compound & space group & system & theory & remark & result \\
\hline
FeNi6Pt2 & C2/m & - & r2SCAN+SOC & - & spin-only saturation magnetization μ₀M_s 0.88 T \\
pyrite-type GeN$_{2}$ & - & at 600 kelvin & DFT (r2SCAN) & - & frequency at which the normalised accumulated lattice thermal conductivity reaches 50% 109 1/cm; frequency at which the normalised accumulated lattice thermal conductivity reaches 90% 316 1/cm \\
Zr2TiNb & Fm-3m & - & r2SCAN+SOC & - & orbital moment of Ti for a-axis magnetisation -0.023 μ_B; orbital moment of Nb for a-axis magnetisation -0.031 μ_B \\
SnSi3 & Imm2 & +0.8% uniaxial strain along [001] & DFT (LDA) & doubtful: the gap is so narrow that the bands may be crossed or inverted & calculated bandgap 0.09 eV \\
orthorhombic EuAl$_{4}$S$_{7}$ & Pmn2$_{1}$ & - & r2SCAN shifted to the HSE06 gap & - & direct absorption edge (α = 1 μm⁻¹) 3.63 eV; calculated absorption onset relative to the band gap 0.29 eV; direct absorption edge (α = 10 μm⁻¹) 6.46 eV; coefficient of direct absorption for 589 nm light 0.00 per μm; ideal solar conversion efficiency of a 0.5 micron thick PV cell without phonon-assisted absorption 1.0 % \\
trigonal BaAg$_{2}$SnSb$_{2}$ & P$\bar{3}$m1 & - & r2SCAN+rVV10 & - & Drude plasma energy ħΩ_p 1.14 eV; root-mean-square Fermi velocity 4.80 ×10⁵ m/s; electrical resistivity times electron MFP 191 ×10⁻¹⁶ Ω m²; ħω_p,min 1.00 eV; largest intraband plasma frequency 1.20 eV; product of resistivity and electron mean free path along the most favourable axis 170 ×10⁻¹⁶ Ω m² \\
AgCd2PaO6 & C2/m & - & DFT (r2SCAN) & - & valence-band hole effective mass at an angle of 8° to the reciprocal axis a* 1.5 m_0; hole effective mass along b 3.2 m_0; m* of holes at 8° from the c-axis 4.7 m_0 \\
rhombohedral Rb$_{3}$TaPoSe$_{3}$ & R3m & - & r2SCAN+rVV10 & - & centroid of the occupied Se 4p PDOS (E$_{VBM}$ = 0) -1.45 eV \\